We ran HSE06 on Zn2PtO4 (Cmm2) and found that its heat of formation is -1.10 eV/atom.